Calculations on C5H6N2O4 (No. 15) with r2SCAN+rVV10 yield a stiffness coefficient c46 of -2.5 GPa.